First-principles data

Ag2GaCrF8 (Cmmm)
functional: r2SCAN + spin-orbit coupling
Cr orbital magnetic moment (spin quantization axis along b): -0.029 Bohr magnetons
chromium orbital moment m_orb for S ∥ a: -0.029 Bohr magnetons

Mg2CrV3S8 (R-3m)
functional: r2SCAN + spin-orbit coupling
orbital moment μ_L of V for spins parallel to the c axis: -0.035 Bohr magnetons
vanadium orbital moment m_orb for S ∥ a: -0.026 Bohr magnetons